Calculated properties

PBEsol+DMFT at 1200 K with a fixed double counting run on YCoSn [Pnma], double counting: fixed, bands: pbesol, kelvin: 1200 finished: magnetic ions' share of the states at the poorer edge of the gap by DMFT, taken as 0 if there is no gap or a wide band sets it = 0.00 %
r2SCAN+DMFT at 300 K with a fixed double counting run on VRu3Si2 [Cmcm], double counting: fixed, bands: r2scan, kelvin: 300 finished: magnetic ions' share of the states at the poorer edge of the gap by DMFT, taken as 0 if there is no gap or a wide band sets it = 0.00 %
r2SCAN+DMFT at 600 K with a fixed double counting run on Li6MnN4 [P-43m], double counting: fixed, bands: r2scan, kelvin: 600 finished: magnetic ions' share of the states at the poorer edge of the gap by DMFT, taken as 0 if there is no gap or a wide band sets it = 0.00 %
r2SCAN+DMFT at 600 K run on CrNb6O4 [P4/mmm], double counting: following, bands: r2scan, kelvin: 600 finished: magnetic ions' share of the states at the poorer edge of the gap by DMFT, taken as 0 if there is no gap or a wide band sets it = 0.00 %
r2SCAN+DMFT at 600 K with U = 6.2 eV run on CsRb3CaCr3Br6Cl6 [R-3], u: 6.2, double counting: following, kelvin: 600 finished: magnetic ions' share of the states at the poorer edge of the gap by DMFT, taken as 0 if there is no gap or a wide band sets it = 75 %
PBEsol+DMFT at 600 K with a fixed double counting run on MgZrCo4 [F-43m], double counting: fixed, bands: pbesol, kelvin: 600 finished: magnetic ions' share of the states at the poorer edge of the gap by DMFT, taken as 0 if there is no gap or a wide band sets it = 0.00 %
r2SCAN+DMFT at 600 K with a fixed double counting run on W3P [I-42m] finished: magnetic ions' share of the states at the poorer edge of the gap by DMFT, taken as 0 if there is no gap or a wide band sets it = 0.00 %
PBEsol+DMFT at 600 K with a fixed double counting run on Dy6Mn23 [Fm-3m] (remark: 4f levels left out; 4f moments left out) finished: magnetic ions' share of the states at the poorer edge of the gap by DMFT, taken as 0 if there is no gap or a wide band sets it = 0.00 %, mean lasting moment of the Mn atoms by DMFT = 3.16 μB
r2SCAN+DMFT at 600 K with a fixed double counting run on CaCo2B2 [I4/mmm], double counting: fixed, bands: r2scan, kelvin: 600 finished: magnetic ions' share of the states at the poorer edge of the gap by DMFT, taken as 0 if there is no gap or a wide band sets it = 0.00 %
r2SCAN+DMFT at 600 K with a fixed double counting run on NaNb6Se8 [P-3] finished: magnetic ions' share of the states at the poorer edge of the gap by DMFT, taken as 0 if there is no gap or a wide band sets it = 0.00 %
r2SCAN+DMFT at 600 K with a fixed double counting run on VFeCo4Ga2 [P4/mmm], double counting: fixed, bands: r2scan, kelvin: 600 finished: magnetic ions' share of the states at the poorer edge of the gap by DMFT, taken as 0 if there is no gap or a wide band sets it = 0.00 %
PBEsol+DMFT at 600 K with a fixed double counting run on ZnTi2Te4 [C2/m] finished: magnetic ions' share of the states at the poorer edge of the gap by DMFT, taken as 0 if there is no gap or a wide band sets it = 0.00 %
r2SCAN+DMFT at 600 K with a fixed double counting run on LuFe4B [P6/mmm] finished: magnetic ions' share of the states at the poorer edge of the gap by DMFT, taken as 0 if there is no gap or a wide band sets it = 0.00 %, mean lasting moment of the Fe atoms by DMFT = 1.06 μB
PBEsol+DMFT at 600 K with a fixed double counting run on Ti3Mn2CuO [Fd-3m], double counting: fixed, bands: pbesol, kelvin: 600 finished: magnetic ions' share of the states at the poorer edge of the gap by DMFT, taken as 0 if there is no gap or a wide band sets it = 0.00 %
r2SCAN+DMFT at 600 K with a fixed double counting run on Cr2Mn4GeSiC2 [Amm2], double counting: fixed, bands: r2scan, kelvin: 600 finished: magnetic ions' share of the states at the poorer edge of the gap by DMFT, taken as 0 if there is no gap or a wide band sets it = 0.00 %
r2SCAN+DMFT at 600 K with a fixed double counting run on Ti3Fe2Rh3Sn3 [Imm2], double counting: fixed, bands: r2scan, kelvin: 600 finished: magnetic ions' share of the states at the poorer edge of the gap by DMFT, taken as 0 if there is no gap or a wide band sets it = 0.00 %
r2SCAN+DMFT at 600 K with a fixed double counting run on Rh2FeIn [P4/mmm], double counting: fixed, bands: r2scan, kelvin: 600 finished: magnetic ions' share of the states at the poorer edge of the gap by DMFT, taken as 0 if there is no gap or a wide band sets it = 0.00 %, mean lasting moment of the Fe atoms by DMFT = 2.97 μB